DFT results

## Zr4IrCu (I422), (211) surface
r2SCAN results
E_ads(F) from r2SCAN: -2.812 eV